DFT results

| compound | space group | theory | remark | electron effective mass [m_e] |
|---|---|---|---|---|
| Al4SnS7 | Pmn2_1 | r²SCAN | - | 1.20 |
| B5P3AsSb | R3m | MS1 | - | 0.34 |
| SrLaAsTe | R3m | r²SCAN+rVV10 | - | 0.38 |
| Na2PdCl6 | R-3 | r²SCAN+rVV10 | - | 2.10 |
| La5LuBi2O6 | Cm | GGA-PBEsol | doubtful: the gap is so narrow that the bands may be inverted | 1.31 |
| Na3TmI6 | C2 | r²SCAN+rVV10 | - | 1.30 |
| CsRbNa2S2 | P4mm | LDA | - | 0.27 |
| Tl3La(BO3)4 | R32 | r²SCAN | - | 0.59 |
| KInO2 | P6_3/mmc | HSE06 | - | 0.32 |